{"formula": "rocksalt yttrium monotelluride", "sg": "Fm-3m", "xc": "PET-OMat-S (machine-learned potential)", "conventional cell volume (8 atoms) [Å³]": 234.5}
{"formula": "Pd2NiSn4", "sg": "R-3m", "xc": "GGA-PBEsol", "volume of the unit cell (hexagonal axes, 21 atoms) [Å³]": 417.7}
{"formula": "AlB6As7", "sg": "Fmm2", "xc": "PBE+D3(BJ)", "volume of the unit cell [Å³]": 1041, "number of formula units Z": 4, "volume per atom [Å³]": 18.59}
{"formula": "W2Mn3Si", "sg": "P63/mmc", "xc": "MACE-MPA-0 (machine-learned potential)", "cell volume V [Å³]": 149.0, "number of formula units Z": 2, "volume per atom [Å³]": 12.42}
{"formula": "ReRh5Ni2", "sg": "I4/mmm", "xc": "MACE-MPA-0 (machine-learned potential)", "volume of the conventional unit cell (16 atoms) [Å³]": 217.7, "volume per atom [Å³]": 13.61}
{"formula": "YbPtInGa", "sg": "Pnma", "xc": "r²SCAN", "cell volume V (16 atoms) [Å³]": 324.6}
{"formula": "La3NdS4F4", "sg": "I4mm", "xc": "GGA-PBEsol", "volume of the conventional unit cell [Å³]": 434.9, "number of atoms in the cell": 24}
{"formula": "CdAs2", "sg": "P41212", "xc": "PET-OMAD-S (machine-learned potential)", "cell volume V (Z = 8) [Å³]": 649.1}
{"formula": "La7Rh17P12", "sg": "C2/m", "xc": "r²SCAN", "volume of the unit cell [Å³]": 1207, "number of formula units Z": 2}
{"formula": "silicon carbide (SiC)", "sg": "P3m1", "xc": "GGA-PBE", "conventional cell volume (6 atoms) [Å³]": 65.43}
{"formula": "RbIn5Br6", "sg": "C2/m", "xc": "r²SCAN+rVV10", "unit cell volume (Z = 2) [Å³]": 863.0, "volume per atom [Å³]": 35.96}
{"formula": "Au3Cu", "sg": "Pmmn", "xc": "GGA-PBEsol", "unit-cell volume (8 atoms) [Å³]": 125.8}
{"formula": "ceria (CeO2)", "sg": "Fm-3m", "xc": "SevenNet-0 (machine-learned potential)", "unit cell volume (Z = 4) [Å³]": 163.2, "volume per atom [Å³]": 13.60}
{"formula": "CsScTe2", "sg": "R3m", "xc": "PET-OMat-S+D3(BJ) (machine-learned potential)", "volume of the unit cell (hexagonal axes) [Å³]": 418.1, "number of formula units Z": 3}
{"formula": "Ti2VMn2Zn3", "sg": "Amm2", "xc": "MACE-MPA-0 (machine-learned potential)", "volume of the unit cell [Å³]": 229.2, "number of formula units Z": 2}
{"formula": "Gd3Mg3PtGe2", "sg": "P-62m", "xc": "r²SCAN", "volume of the unit cell [Å³]": 198.5, "number of atoms in the cell": 9}
{"formula": "MgNb3S6", "sg": "R-3", "xc": "r²SCAN", "volume of the conventional unit cell (hexagonal axes, Z = 3) [Å³]": 572.7}
{"formula": "Li3WO3N", "sg": "R3m", "xc": "r²SCAN", "unit cell volume (hexagonal axes) [Å³]": 273.8, "number of atoms in the cell": 24}
{"formula": "CrIrCoSn", "sg": "F-43m", "xc": "GGA-PBEsol", "volume of the unit cell (16 atoms) [Å³]": 228.1}
{"formula": "BaAg2SiTeS2Se", "sg": "Cm", "xc": "GGA-PBEsol", "unit-cell volume [Å³]": 398.5, "number of formula units Z": 2}
{"formula": "NbCo3Al2", "sg": "P4/mmm", "xc": "HSE", "volume of the unit cell [Å³]": 71.70, "number of atoms in the cell": 6, "volume per atom [Å³]": 11.95}
{"formula": "CdNiFe4O8", "sg": "R3m", "xc": "PBE+U", "volume of the conventional unit cell (hexagonal axes, 42 atoms) [Å³]": 485.1, "volume per atom [Å³]": 11.55}
{"formula": "Ga3O4", "sg": "Fd-3m", "xc": "GGA-PBE", "cell volume V (56 atoms) [Å³]": 641.8}
{"formula": "Fe7Sn", "sg": "I4/mmm", "xc": "PET-OMat-S (machine-learned potential)", "cell volume [Å³]": 202.2, "number of atoms in the cell": 16}